Computed values

With HSE06 with spin-orbit coupling, on the junction's k-mesh, we obtain for Hg3In2Se6 [R3, no. 146] a calculated bandgap of the junction crystal including SOC of 0.82 eV.